First-principles data

compound  symmetry  functional  electron-phonon coupling λ
Sc₅GeS₄  I4/m  linear response in r2SCAN  0.40